First-principles data

crystal	space group	method	Vzz at the P nucleus [×10²¹ V/m²]	P quadrupolar asymmetry parameter ηQ
Sr2PdP	P21/m, #11	r²SCAN+rVV10	-2.58	0.08